DFT results

Cu4GeSb3 in Pm-3m | GGA-PBEsol (remark: without LO-TO splitting) | highest phonon wavenumber at q = 0 (without LO–TO splitting): 195 cm⁻¹
MnNi2Sb in P4/mmm | r²SCAN | density: 8.868 g/cc | mean NN distance: 2.658 Å | length of lattice vector a: 3.910 Å | lattice constant c: 3.602 Å | mean distance d_avg of the 12 nearest atoms from the Sb site: 2.694 Å
Hf4NiC2 in Cmcm | r²SCAN | n(Hf 5d) per atom summed over filled states: 2.9 | band center ε_5d − E_F of occupied Hf states: -2.55 eV | n(Ni 3d) per atom summed over filled states: 8.7 | band center ε_3d − E_F of occupied Ni states: -2.42 eV | n(C 2p) per atom summed over filled states: 3.4 | band center ε_2p − E_F of occupied C states: -3.15 eV
VCrAl in C2/m | r²SCAN | effective electron mass in the b direction: 1.3 m_e | conduction-band effective mass at 4° from [10−1]: 3.4 m_e | electron effective mass m_e* at 21° from the (001) normal: 4.9 m_e
ZnCrP2O7 in P-1 | r2SCAN+U (remark: without LO-TO splitting) | highest phonon wavenumber at q = 0 (without LO–TO splitting): 1177 cm⁻¹
YNiCuAl in R3m | r²SCAN | Y 4d partial density of states at the Fermi level per eV per Y atom: 0.71 | Ni 3d partial density of states at the Fermi level per eV per Ni atom: 0.49 | Cu 3d partial density of states at the Fermi level per eV per Cu atom: 0.097 | Al 3p partial density of states at the Fermi level per eV per Al atom: 0.57
PbHg3Te4 in P-43m | TASK | reciprocal of the direction-averaged inverse hole effective mass: 1.980 m_e
GdTaO4 (010) (P2/c) covered by InSe (0001) (P63/mmc) | r2SCAN+rVV10 | interfacial work of separation: 0.33 J/m^2 | minimum interfacial distance: 2.99 Å | interface dipole: -0.20 eV
ReB2 in R-3m, +1.6% biaxial strain parallel to (10-10), zero out-of-plane strain | r²SCAN | lowest zone-center optical phonon frequency (negative if imaginary): 78.22 cm⁻¹
Sc3Ru2Pt in Cmmm | r²SCAN | N(E) within ~0.2 eV of E_F: 0.422 states/eV per atom | direction-averaged Drude plasma frequency: 5.592 eV | direction-averaged resistivity scaling figure of merit (ρ_0λ): 11.35 10⁻¹⁶ Ω m²
HoHg (110) (Pm-3m) covered by TiAl3 (112) (I4/mmm) | r2SCAN+rVV10 | interfacial work of separation: 2.36 J/m^2 | minimum interfacial distance: 2.72 Å | contact potential difference Φ(TiAl3) − Φ(HoHg): 0.362 eV
TiC/4H-SiC (0001) Schottky junction | r²SCAN | interfacial energy: 1.15 J/m^2
SrLa2Hg3 in P4/mmm | r²SCAN | V/N: 30 Å³/atom
Ca3CoIn3Sn2 in P-62m | r²SCAN | average QTAIM charge of Ca: 1.33 e | average QTAIM charge of Co: -0.68 e | average QTAIM charge of In: -0.22 e | average QTAIM charge of Sn: -1.33 e
TiNbC2 in R-3m, (10-14) slab | r²SCAN | workfunction: 3.8 eV
RuBiAsO in P4/nmm | r²SCAN | first-neighbor distance r(Bi–O): 2.36 Å | first-neighbor distance r(Ru–As): 2.41 Å
Cs2CdCl2Br2 in I4/mmm | r2SCAN+D3(BJ) | lowest zone-center optical phonon frequency (negative if imaginary): 40.59 cm⁻¹ | average high-frequency dielectric constant: 2.946 | orientationally averaged refractive index in the long-wavelength limit: 1.716 | linear birefringence (e-ray index minus o-ray index): 0.005
C8H6Cl2CuN2 in C2/m | r2SCAN+rVV10 | G: 9.2 GPa | elastic modulus: 24.3 GPa | Poisson's ratio ν: 0.32 | density: 2.16 g/cc | bulk modulus B: 17.4 GPa | universal elastic anisotropy index: 9.6
Mn2Ga2Si in P-3m1, (0001) slab, t_film = 10.0 Å | vdW-DF-cx | magnetic moment per atom: 0.9 μB per atom
LaNb3O9 in C2/m | GW (G₀W₀@r2SCAN) | spectral weight of the quasiparticle peak at the VBM: 0.74 | quasiparticle weight at the conduction band minimum: 0.79 | calculated band gap including spin-orbit coupling: 3.38 eV [measured: LaNb3O9 (perovskite): band gap = 3.22 eV]
Y2CuAuO4 in P-6m2, evaluated at temperature T = 600 K | r²SCAN | phononic part of the thermal conductivity: 4.7 W/(m K) | lattice thermal conductivity κ_l in the absence of isotopic disorder: 4.7 W/(m K) | κ_ph with boundary scattering for 100 nm grains: 3.4 W/(m K) | lattice thermal diffusivity (D_lat): 1.9 mm²/s | C_V/V: 2.46 MJ/(m³ K) | heat-capacity-weighted anharmonic phonon linewidth as a percentage of frequency: 4.7
ZrWCr4 in Pmma, constrained to the MoWCr4 lattice | GGA-PBEsol | N(E) within ~0.4 eV of E_F: 1.019 states/eV per atom
SrPbCdO2Br2 in Cm | r²SCAN | splitting of the top two valence bands: 0.62 eV
Li3BC2 in C2/m | r²SCAN | smallest eigenvalue of the plasma frequency tensor: 0.72 eV | second-highest principal plasma energy divided by the highest: 1 | solar-weighted absorptance of a planar surface: 31 % | visible light transmittance of a film 10 nm thick: 84 % | −ε′/ε″ (633 nm): 4.65 | power reflection coefficient at 633 nm: 85 %
SrAl4O7 in C2/c, uniaxial [010] strain of +2% | GGA-PBEsol | lowest zone-center optical phonon frequency (negative if imaginary): 97.30 cm⁻¹ | average high-frequency dielectric constant: 2.841 | orientationally averaged refractive index in the long-wavelength limit: 1.685 [measured: unstrained SrAl4O7 (C2/c): refractive index = 1.623 (at 589 nm, middle principal value)]
ordered Sn0.5Ge0.25Si0.25 in I-42d, evaluated at temperature T = 300 K | r²SCAN | third-order anharmonic force in classically sampled thermal configurations as a percent of the harmonic force: 16 | percentage of the inverse lifetime of heat-carrying phonons due to four-phonon collisions: 21 | 100 × κ_C/(κ_P + κ_C): 0.00
Ta4BTe5 in C2/m | r²SCAN | G: 43.5 GPa | elastic modulus: 103 GPa | Poisson's ratio ν: 0.19 | density: 9.86 g/cc | bulk modulus B: 50.9 GPa | universal elastic anisotropy index: 0.50
ZnGa2Al4 in P21/m | r²SCAN | Zn 3d partial density of states at the Fermi level per eV per Zn atom: 0.013 | Ga 4s partial density of states at the Fermi level per eV per Ga atom: 0.086 | Ga 4p partial density of states at the Fermi level per eV per Ga atom: 0.31 | Al 3p partial density of states at the Fermi level per eV per Al atom: 0.27
La2Cu3ZnAl4 in P-4m2 | r²SCAN | average interband contribution to Im(ε) in the 800–2500 nm range: 31
NiV2O6 in C2/m | r2SCAN+U shifted to the HSE06 gap | principal refractive index at 589 nm (axis nearly normal to the ab plane): 2.33 | n (E ∥ b, λ = 589 nm): 2.39 | index of refraction at 589 nm along a principal axis tilted 4° from a: 2.63
Cs4CmO5 in I4 | HSE | calculated energy gap: 0.9 eV
NiAu in R-3m | r²SCAN (remark: doubtful) | N(E) within ~0.2 eV of E_F: 1.101 states/eV per atom | mean Fermi velocity ⟨v_F⟩: 3.461 10⁵ m/s | largest on-site spin moment: 0.646 Bohr magnetons